DFT results

According to r2SCAN+rVV10, Pm-3m LaPd3(100) on I-42d MgGeAs2(001) has a shortest distance across the interface of 2.40 Å and a dipole-induced potential shift at the interface of -0.16 eV.

According to r2SCAN+rVV10 with HSE06 band edges, CoGa(110) on Mg2V2O7(001) (remark: this method failed a lab check: a barrier's change between two metals on one substrate) has an n-SBH of 0.49 eV and a p-SBH of 3.73 eV.

According to r2SCAN+SOC, conduction electrons in MoV2O8 in Cmm2, No. 35 (remark: The undoped crystal's own electrons and holes change the coefficient by 10 μV/K or more up to 10¹⁸ per cm³ at 900 K, and the second set's often at heavier doping and lower temperature too. Those values hang on the gap, and on giving electrons and holes the same relaxation time. r2SCAN usually makes a gap too narrow. HSE06 gives these bands a gap of 2.12 eV) has a Seebeck coefficient α for a doping density of 1e+18/cm³ at 300 K of -566 μV K⁻¹, a Seebeck coefficient α for a doping density of 1e+19/cm³ at 300 K of -369 μV K⁻¹, a Seebeck coefficient α for a doping density of 1e+20/cm³ at 300 K of -189 μV K⁻¹ and a Seebeck coefficient α for a doping density of 1e+21/cm³ at 300 K of -73 μV K⁻¹.

At the HISS level, Ti4Ag in I4/mmm, No. 139 (+4.5% shear strain between [100] and [001]) shows a minimum optical phonon frequency ω_min at the Γ point (imaginary modes negative) of 95.39 1/cm.

At the r2SCAN+rVV10 level, C4H12F2Ga2N2O8P2 in P-1 shows an incompressibility of 46 GPa.

According to r2SCAN+rVV10, rucklidgeite (Bi2PbTe4) in R-3m, No. 166 (at 300 K) has a heat-carrier mean free path (median) of 20 nm, a median group velocity of heat-carrying phonons of 1.2 km s⁻¹ and a median lifetime of heat-carrying phonons of 18 ps.

At the r2SCAN level, Zn15Ag2Ba2 in R-3m, No. 166 shows a mean Bader basin volume V_Bader of Ba of 24.9 Å3, a mean Bader basin volume V_Bader of Ag of 19.0 Å3 and a mean Bader basin volume V_Bader of Zn of 16.7 Å3.

At the r2SCAN level, ZnMoO4·H2O in C2/c, No. 15 shows a Mo quadrupolar coupling constant C_Q (absolute value) of 1.30 MHz, a highest zero-field quadrupole resonance frequency of the Mo nuclei of 0.348 MHz, a hydrogen electric field gradient (V_zz) of 3.39 ×10²¹ V/m², an EFG asymmetry parameter η at the H site of 0.10, a H quadrupolar coupling constant C_Q (absolute value) of 0.234 MHz and a highest zero-field quadrupole resonance frequency of the H nuclei of 0.182 MHz.

According to r2SCAN+rVV10, NbCrSe4 in P2/m, No. 10 has a magnetic moment per atom of 0.0 μB per atom.

According to rVV10, SnIn2F4 in I4/mmm, No. 139 has an atomic volume of 19 A^3/atom.

At the SevenNet-l3i5 (machine-learned potential) level, CuNi3Fe2 in P4/mmm, No. 123 shows an incompressibility of 151 GPa.

At the r2SCAN level, PdRh4Ca2As3 in P-4m2, No. 115 shows a ΔE_f of -0.8 eV per atom.

At the r2SCAN level, Ta2Mo4C3N3 in Cm shows a magnetic moment per atom of 0.0 μB per atom.

According to r2SCAN, AlIn2CoO6 in Amm2, No. 38 (remark: the magnetic order is undecided) has a magnetic moment per atom of 0.0 μB per atom.

At the r2SCAN level, the (0001) surface of SrPd2Cu3 in P6/mmm (ending in 3 Cu over SrPd2 and, on the other side, ending in SrPd2 over 3 Cu) shows an average surface energy of the two slab faces of 1.33 J/m^2 and a directionally averaged mean tensile surface stress f of 1.4 N/m.

According to r2SCAN+rVV10, RbK2LiCl4 in Cmcm has a rubidium electric field gradient (V_zz) of 0.71 ×10²¹ V/m², an EFG asymmetry parameter η at the Rb site of 0.82, a Rb quadrupolar coupling constant C_Q (absolute value) of 2.31 MHz, a highest zero-field quadrupole resonance frequency of the Rb nuclei of 1.28 MHz, a potassium electric field gradient (V_zz) of 0.67 ×10²¹ V/m² and an EFG asymmetry parameter η at the K site of 0.57.

According to r2SCAN+SOC, conduction electrons in wurtzite InP has a (S²σ/τ)_max at T = 300 K subject to abs(S) ≥ 100 μV/K of 1.2 ×10¹⁰ W/(m K² s) and a (S²σ/τ)_max at T = 600 K subject to abs(S) ≥ 100 μV/K of 3.3 ×10¹⁰ W/(m K² s).

At the r2SCAN level, a random alloy of Zr5Pt0.75Sb2.25 in P63/mcm shows an alloy mixing energy E_mix of 3.2 meV/atom, an Ω (regular solution model) of 0.045 eV per shared site, a net magnetic spin moment μ_spin of 0.00 μB per atom, a density of 8.27 g/cm3 and a volume in excess of the Vegard's law prediction of 0.5 %.

At the r2SCAN+rVV10 level, MnLa2BaSe5 in I4/mcm, No. 140 (at 300 K) shows a lattice thermal conductivity along the a axis of 1.0 W/m-K, a LTC along the b-axis of 1.0 W/m-K and a c-axis lattice thermal conductivity of 0.85 W/m-K.

According to r2SCAN+SOC, Y2CeS5 in Cmcm, No. 63 has a spin-orbit-induced spin splitting in the valence band of 0.00 meV, a spin-splitting parameter α of the valence band of 0.00 eV Å, a CB spin splitting of 0.00 meV and a spin-splitting coefficient α_CB of 0.00 eV Å.

According to r2SCAN, Sn7C in Pm, No. 6 (remark: without LO-TO splitting) has a highest-frequency Γ mode without LO–TO splitting of 523 1/cm.

According to r2SCAN+SOC, BiLuO4 in P2_1/c, No. 14 (remark: The undoped crystal's own electrons and holes change the coefficient by 10 μV/K or more up to 10¹⁹ per cm³ at 900 K, and the second set's often at heavier doping and lower temperature too. Those values, of which some even have their sign reversed, hang on the gap, and on giving electrons and holes the same relaxation time. r2SCAN usually makes a gap too narrow. HSE06 gives these bands a gap of 2.15 eV; The holes are so heavy that they may hop rather than move in bands, which the calculation assumes) has an intrinsic thermopower along the most conductive direction at 900 K of -536 μV K⁻¹, a thermopower S at 900 K (undoped, direction of second-highest electrical conductivity) of -606 μV K⁻¹ and an undoped Seebeck coefficient along the third-best conducting direction at 900 K of -605 μV K⁻¹.

According to r2SCAN+U, MgCr2O2(PO4)2 in P-1 has a m*_DOS (electrons) of 4.4 mₑ, an effective DOS N_c (T = 300 K) of 2.3e+20 cm⁻³, a spacing of the two lowest conduction bands in the spin channel of the CBM of 0.90 eV, an energy separation to the opposite-spin conduction band minimum of 1.97 eV, an effective mass (holes) of 2.6 mₑ and a valence band DOS mass of 5.6 mₑ.

According to r2SCAN+rVV10, C6H10N4O4 in P-1 has a C24 of -8.2 GPa, a C25 of -1.7 GPa, a C26 of 15.3 GPa, a C34 of -5.8 GPa, a C35 of 12.0 GPa and a C36 of -0.1 GPa.

According to r2SCAN+U, BaV3O8 in P21/m (at 300 K) has a median group velocity of heat-carrying phonons of 2.1 km s⁻¹.

According to HSE06, the Si 2p3/2 level in Si2CN4 in Aea2, No. 41 has a binding energy relative to the valence band maximum of 99.58 eV.

According to r2SCAN+U+rVV10, V2Fr3Br9 in P6_3/mmc, No. 194 has a mean on-site interatomic force constant (IFC) for Fr of 27 N/m, a mean on-site interatomic force constant (IFC) for V of 159 N/m and a mean on-site interatomic force constant (IFC) for Br of 62 N/m.

At the r2SCAN level, MgTiMoO6 in P42nm (remark: signs depend on the cell's orientation) shows a second-order NLO tensor element d33 of 11.4 pm/V and a second-order NLO tensor element d31 of -7.13 pm/V.

According to r2SCAN+rVV10 with HSE06 band edges, O replacing Cl in C7H6Cl2N4 in P2_1/c, No. 14 (site 4e at 0.39 0.1 0.78, in equilibrium with the phases into which the crystal would decompose) has a formation energy ΔE_f with the Fermi level at the center of the bandgap of 1.80 eV.

At the r2SCAN+SOC level, Nb2CrPt9 in P4/mmm shows a spin contribution to the magnetization of 0.26 T.

According to r2SCAN, MgCu2SiSe3S in Cm, No. 8 has a magnetic moment per atom of 0.0 μB per atom.

According to r2SCAN+rVV10, La5P4S in I4/mmm, No. 139 has a S 3p-band center vs. E_F (occupied states) of -4.32 eV.